compound, space group, functional, result
SrMgAlSn2, I-4m2, r²SCAN, Fermi-level DOS including spin-orbit effects 0.30 per eV per atom
BaNiHfS3, Cmcm, r²SCAN, Fermi-level DOS including spin-orbit effects 0.09 per eV per atom
BaAg2Au2, I4/mmm, r²SCAN, Fermi-level DOS including spin-orbit effects 0.34 per eV per atom
Ni2Pt, C2/m, r²SCAN, Fermi-level DOS including spin-orbit effects 1.22 per eV per atom; cohesive energy with SOC 4.85 eV atom⁻¹
La6Bi3Te2Se, C2/m, r2SCAN+rVV10, Fermi-level DOS including spin-orbit effects 0.45 per eV per atom
MoPt6Cu, P4/mmm, r²SCAN, Fermi-level DOS including spin-orbit effects 0.64 per eV per atom
Ni24Ir5, I-43m, r²SCAN, Fermi-level DOS including spin-orbit effects 0.93 per eV per atom; cohesive energy with SOC 4.81 eV atom⁻¹
Rb2LiSnAs2, Ibam, r2SCAN+rVV10, Fermi-level DOS including spin-orbit effects 0.21 per eV per atom